DFT results

aluminum arsenide (AlAs) by r²SCAN -> conventional cell volume (Z = 4) 183.6 Å³
Nb2O5 in Cmmm by GGA-PBEsol -> volume of the unit cell (Z = 2) 193.2 Å³, volume per atom 13.80 Å³
trigonal yttrium oxysulphide by HSE -> unit cell volume 81.60 Å³, number of atoms in the cell 5
CaLaAgS3 in Cmcm, #63 by r²SCAN -> unit cell volume (Z = 4) 573.8 Å³
NdCo3Si2 in P6/mmm by r²SCAN -> unit-cell volume (6 atoms) 83.46 Å³, volume per atom 13.91 Å³
strontium subnitride (Sr2N) in R-3m, #166 by PBE+D3(BJ) -> unit cell volume (hexagonal axes) 257.8 Å³, number of atoms in the cell 9
Ir2BeSi in Fm-3m, #225 by DFT-LDA -> volume of the conventional unit cell (16 atoms) 185.0 Å³
Cu2ZnAl2 in Pmmn by GGA-PBEsol -> volume of the unit cell (10 atoms) 143.2 Å³
silver chromium disulfide (AgCrS2) in R3m, #160 by GGA-PBEsol -> unit-cell volume (hexagonal axes) 209.3 Å³, number of atoms in the cell 12, volume per atom 17.44 Å³
GeSc2Te4 in I-4m2 by optB88-vdW -> cell volume V 417.0 Å³, number of formula units Z 2
Re2FeCo20B6 in Fm-3m, #225 by GGA-PBE -> unit cell volume 1137 Å³, number of atoms in the cell 116, volume per atom 9.800 Å³
Nb3CrAl2C2 in P3m1 by GGA-PBEsol -> unit cell volume (8 atoms) 107.8 Å³, volume per atom 13.47 Å³